We ran HSE06 hybrid DFT on SnAgBr3 (P21/m, monoclinic) and found that its calculated Eg (direct) is 3.42 eV, its calculated Eg^SOC is 3.02 eV and its calculated minimum vertical band gap in the presence of SOC is 3.31 eV.
When Mo3Na2CsO6 (P-3m1, trigonal) is calculated with r2SCAN+U, the calculated Eg (direct) is 2.13 eV.
When SrRbBrCl2 (P4/mbm, tetragonal) is calculated with HSE06 hybrid DFT, the calculated Eg (direct) is 6.02 eV and the calculated Eg^SOC is 5.95 eV.
We ran HSE06 hybrid DFT on Nb10BaSiO19 (P63, hexagonal) and found that its calculated Eg (direct) is 1.21 eV.
We ran r2SCAN+U on GaCrVO4Cl (C2/m) and found that its calculated Eg (direct) is 1.40 eV.
When Rb2BaNp2O7 (I4/mmm) is calculated with r2SCAN+U, the calculated Eg (direct) is 1.60 eV and the calculated Eg^SOC is 1.00 eV.
We ran HSE06 hybrid DFT on VC10N2H8F3 (I222, orthorhombic) and found that its calculated Eg (direct) is 2.82 eV.
We ran HSE06 hybrid DFT on ZnInVF6 (C2) and found that its calculated Eg (direct) is 3.23 eV.
We ran HSE06 hybrid DFT on Ta2NaRbO6 (Fm-3m, cubic) and found that its calculated Eg (direct) is 3.61 eV.
When MgCa2P2 (Cmc21, orthorhombic) is calculated with HSE06 hybrid DFT, the calculated Eg (direct) is 2.39 eV.
When Tl2CdSe4 (I-4) is calculated with HSE06 hybrid DFT, the calculated Eg (direct) is 0.91 eV, the calculated Eg^SOC is 0.76 eV and the calculated minimum vertical band gap in the presence of SOC is 0.76 eV. Measurements on it find a band gap of 0.84 eV (thiogallate type).
When Ba2InSbSe5 (Cmc21) is calculated with HSE06, corrected for spin-orbit coupling, the calculated Eg (direct) is 2.01 eV.